Computed values

compound & symmetry & measured & method & result \\
\hline
Cu7Ir & Fm-3m, No. 225 & - & DFT-r2SCAN & energy above the convex hull 26 meV atom⁻¹; crystal binding energy relative to isolated atoms 4.27 eV/atom; total DOS at the Fermi energy 0.43 per eV per atom; unrenormalised electronic heat capacity coefficient 8.16 mJ/(mol K²); ρ 11.11 g cm⁻³; DFT+SOC formation energy 0.025 eV/atom \\
ZnNiSr & C2/m, No. 12 & - & DFT-r2SCAN & energy above the convex hull 51 meV atom⁻¹; crystal binding energy relative to isolated atoms 2.78 eV/atom; total DOS at the Fermi energy 0.61 per eV per atom; unrenormalised electronic heat capacity coefficient 4.29 mJ/(mol K²); ρ 5.45 g cm⁻³ \\
SnAg6Ca2 & C2/m, No. 12 & - & DFT-r2SCAN & energy above the convex hull 53 meV atom⁻¹; crystal binding energy relative to isolated atoms 2.98 eV/atom; total DOS at the Fermi energy 0.30 per eV per atom; unrenormalised electronic heat capacity coefficient 6.30 mJ/(mol K²); ρ 7.20 g cm⁻³; DFT+SOC formation energy -0.245 eV/atom \\
Rh3Ag2O8 & C2/m, No. 12 & - & DFT-r2SCAN & energy above the convex hull 95 meV atom⁻¹; crystal binding energy relative to isolated atoms 4.06 eV/atom; total DOS at the Fermi energy 0.46 per eV per atom; unrenormalised electronic heat capacity coefficient 14.0 mJ/(mol K²); ρ 6.72 g cm⁻³ \\
W2VNb & F-43m, No. 216 & - & PBEsol+DMFT & Sommerfeld coefficient γ 9.288 mJ/(mol K²) \\
Pd2YSi2 & I4/mmm, No. 139 & - & DFT-r2SCAN & vibrational entropy at 50 K 13.5 J/(mol K); vibrational entropy at 100 K 49.0 J/(mol K); vibrational entropy at 200 K 110.5 J/(mol K); vibrational entropy at 298 K 154.0 J/(mol K); vibrational entropy at 600 K 237.0 J/(mol K); vibrational entropy at 1000 K 299.5 J/(mol K) \\
VNi4P2 & P42/mnm & - & DFT-r2SCAN & energy above the convex hull 51 meV atom⁻¹; crystal binding energy relative to isolated atoms 4.85 eV/atom; total DOS at the Fermi energy 0.51 per eV per atom; unrenormalised electronic heat capacity coefficient 8.40 mJ/(mol K²); ρ 7.18 g cm⁻³ \\
GaSc4GeO & Cmcm, No. 63 & - & DFT-r2SCAN & energy above the convex hull 74 meV atom⁻¹; crystal binding energy relative to isolated atoms 5.10 eV/atom; total DOS at the Fermi energy 0.61 per eV per atom; unrenormalised electronic heat capacity coefficient 10.01 mJ/(mol K²); ρ 4.39 g cm⁻³ \\
RhNiAl2 & Fm-3m & - & DFT-PBEsol & lowest zone-center optical phonon frequency (negative if imaginary) 168.8 cm⁻¹; mean coefficient of linear thermal expansion at T = 300 K 10.53 ppm/K; Grüneisen parameter at 300 K 1.989; CP(T = 300 K) 92.76 J/(mol K); 298.15 K entropy 108.40 J/(mol K) \\
ScBr3 & R-3 & heat capacity = 95.3 J/(mol K) (298.15 K) & r²SCAN+rVV10 & Cv(50 K) 42.8 J/(mol K); Cv(100 K) 72.0 J/(mol K); Cv(200 K) 90.4 J/(mol K); Cv(298 K) 95.2 J/(mol K); Cv(600 K) 98.8 J/(mol K); Cv(1000 K) 99.2 J/(mol K) \\
ordered Hf0.5Ti0.5Fe2 & P-3m1, No. 164 & - & DFT-r2SCAN & energy above the convex hull 15 meV atom⁻¹; crystal binding energy relative to isolated atoms 5.18 eV/atom; total DOS at the Fermi energy 0.50 per eV per atom; unrenormalised electronic heat capacity coefficient 3.54 mJ/(mol K²); ρ 8.94 g cm⁻³; DFT+SOC formation energy -0.227 eV/atom \\
CoY3Te & P2_1/m, No. 11 & - & PBEsol+DMFT & Sommerfeld coefficient γ 7.785 mJ/(mol K²) \\
TaZr3C4 & Cmmm, No. 65 & - & DFT-r2SCAN & Cv(50 K) 17.6 J/(mol K); Cv(100 K) 56.8 J/(mol K); Cv(200 K) 115.2 J/(mol K); Cv(298 K) 148.8 J/(mol K); Cv(600 K) 184.0 J/(mol K); Cv(1000 K) 193.6 J/(mol K) \\
VYBa2O6 & Fm-3m, No. 225 & - & DFT-r2SCAN & vibrational entropy at 50 K 21 J/(mol K); vibrational entropy at 100 K 73 J/(mol K); vibrational entropy at 200 K 171 J/(mol K); vibrational entropy at 298 K 248 J/(mol K); vibrational entropy at 600 K 404 J/(mol K); vibrational entropy at 1000 K 528 J/(mol K) \\
Y3Pt4Al4 & Immm & - & DFT-r2SCAN & energy above the convex hull 14 meV atom⁻¹; crystal binding energy relative to isolated atoms 5.71 eV/atom; total DOS at the Fermi energy 0.59 per eV per atom; unrenormalised electronic heat capacity coefficient 15.3 mJ/(mol K²); ρ 9.21 g cm⁻³; DFT+SOC formation energy -1.205 eV/atom \\
ZnAu2Sr & Pnma, No. 62 & - & DFT-r2SCAN & energy above the convex hull 26 meV atom⁻¹; crystal binding energy relative to isolated atoms 3.15 eV/atom; total DOS at the Fermi energy 0.42 per eV per atom; unrenormalised electronic heat capacity coefficient 3.96 mJ/(mol K²); ρ 10.41 g cm⁻³; DFT+SOC formation energy -0.623 eV/atom \\